DFT results

Nb2NiRuSn2 [No. 122] / r2SCAN shifted to the HSE06 gap / theoretical onset above band gap 0.53 eV / onset of direct absorption at 10 per μm 1.59 eV / direct absorption at 589 nm 66 per μm / efficiency of an ideal solar cell 0.5 μm thick by direct absorption 12.1 %
Pt2RuY5 [No. 55] / DFT-r2SCAN / resistivity times mean free path along worst axis 44.0 ×10⁻¹⁶ Ω m²
Bi2Ca4O [No. 139] / r2SCAN + spin-orbit coupling (remark: The undoped crystal's own electrons and holes change the coefficient by 10 μV/K or more up to 10¹⁸ per cm³ at 900 K, and the second set's often at heavier doping and lower temperature too. Those values hang on the gap, and on giving electrons and holes the same relaxation time. r2SCAN usually makes a gap too narrow. HSE06 gives these bands a gap of 0.87 eV) / undoped Seebeck coefficient (a, 300 K) -169 μV/K / undoped Seebeck coefficient (a, 600 K) -71 μV/K / undoped Seebeck coefficient (a, 900 K) -42 μV/K / undoped Seebeck coefficient (c, 300 K) 584 μV/K / undoped Seebeck coefficient (c, 600 K) 358 μV/K / undoped Seebeck coefficient (c, 900 K) 268 μV/K
Al8Ga4La2NiPt [No. 139] / DFT-r2SCAN / elastic constant C33 173.4 GPa / elastic constant C44 67.65 GPa / Poisson's ratio (Hill average) 0.239 / longitudinal speed of sound in a polycrystal 5.630 km/s / transverse speed of sound in a polycrystal 3.297 km/s / elastic Debye temperature 412.3 K
SrBiO3 [R-3c] / r2SCAN + spin-orbit coupling (remark: The undoped crystal's own electrons and holes change the coefficient by 10 μV/K or more up to 10²¹ per cm³ at 300 K, up to 10²¹ at 600 K and up to 10²¹ at 900 K, and the second set's often at heavier doping and lower temperature too. Those values hang on the overlap, and on giving electrons and holes the same relaxation time. r2SCAN can close a real gap. HSE06 gives these bands no gap) / undoped Seebeck coefficient (300 K) 5 μV/K / undoped Seebeck coefficient (600 K) 7 μV/K / undoped Seebeck coefficient (900 K) 6 μV/K
Au2Ca8Pd3 [No. 65] / DFT-r2SCAN / states at the Fermi level per eV per atom of its element (Ca 3d) 0.28 / states at the Fermi level per eV per atom of its element (Pd 4d) 0.067 / states at the Fermi level per eV per atom of its element (Au 5d) 0.027
Al2O3-ZnO glass (molar ratio 47.1:52.9) / r2SCAN+rVV10 (remark: a learned potential made the glass; this method failed its lab check; its conductivities tend to be low) / Allen-Feldman thermal conductivity at 300 K 1.01 W/(m K) / thermal diffusivity at 300 K 0.405 mm²/s
cochromite (cobalt chromite), temperature: 300, mass of: Cr, mass: 69.7 / Boltzmann equation in r2SCAN, with Cr's mass set to 69.7 / mean width of the phonons, as a share of their frequency, at 300 K by the Boltzmann equation in r2SCAN, with one element's mass changed 0.49 % / share of the lattice thermal conductivity that is tunnelling between modes at 300 K by the Boltzmann equation in r2SCAN, with one element's mass changed 1.12 % / share of the heat-carrying phonons' scattering that is by four-phonon collisions at 300 K by the Boltzmann equation in r2SCAN, with one element's mass changed 3.8 % / free path beyond which half of the heat is carried at 300 K by the Boltzmann equation in r2SCAN, with one element's mass changed 218.6 nm
AgZrF5 [Immm], electrons / r2SCAN + spin-orbit coupling / Seebeck coefficient at 600 K (doping 1e+18 per cm³) -567 μV/K / Seebeck coefficient at 600 K (doping 1e+19 per cm³) -372 μV/K / Seebeck coefficient at 600 K (doping 1e+20 per cm³) -201 μV/K / Seebeck coefficient at 600 K (doping 1e+21 per cm³) -130 μV/K
Br6CaKMn [No. 163] / r2SCAN+U+rVV10 / states at the Fermi level per eV per atom of its element (Ca 3d) 0.056 / states at the Fermi level per eV per atom of its element (Mn 3d) 2.05 / states at the Fermi level per eV per atom of its element (Br 4p) 1.18
CsPd2Se2 [No. 139] / DFT-r2SCAN / formation energy -0.57 eV per atom
GaYb [No. 221] / DFT-r2SCAN / states at Fermi level with spin-orbit coupling 1.77 per eV per atom